When CuMo2Rh9 [No. 123] is calculated with r2SCAN, the cell volume V (12 atoms) is 165.7 Å³ and the volume per atom is 13.81 Å³. When ScGaN2 [P4/mmm] is calculated with SevenNet-l3i5 (machine-learned potential), the unit cell volume is 43.39 Å³, the number of formula units Z is 1 and the volume per atom is 10.85 Å³.